When Mg3Pd4Bi (R-3m) is calculated with PBEsol, the unit cell volume (hexagonal axes, Z = 3) is 402.5 Å³. We ran WC on AuSr₂Sb (Fm3̄m) and found that its cell volume (Z = 4) is 470.0 Å³. We ran WC on cubic CdS (F4̄3m) and found that its volume of the conventional unit cell is 195.7 Å³ and its number of formula units Z is 4. We ran r2SCAN on CuPt₂Fe (Cmmm) and found that its cell volume V (Z = 2) is 109.6 Å³. When RuO2 (P42/mnm) is calculated with HSE06, the volume of the conventional unit cell (Z = 2) is 61.23 Å³ and the volume per atom is 10.20 Å³. We ran r2SCAN on IrMgCa₂O₆ (P2₁/c) and found that its cell volume is 229.4 Å³ and its number of formula units Z is 2. When Fe5S8 (P2) is calculated with r²SCAN+rVV10, the cell volume V is 215.8 Å³ and the number of atoms in the cell is 13. When Ta5W2 (R-3m) is calculated with LDA, the cell volume V (hexagonal axes) is 350.6 Å³ and the number of formula units Z is 3. When IrThSr (Cmcm) is calculated with r²SCAN+rVV10, the conventional cell volume (12 atoms) is 385.1 Å³. We ran PBEsol on MgSiO₃ post-perovskite (Cmcm) and found that its unit cell volume is 164.9 Å³ and its number of atoms in the cell is 20. When MnTiHfSr₃O₉ (P3m1) is calculated with PBEsol, the unit cell volume is 180.3 Å³ and the number of formula units Z is 1. We ran LDA on rhombohedral Bi (R3̄m) and found that its cell volume V (hexagonal axes) is 203.4 Å³ and its number of atoms in the cell is 6.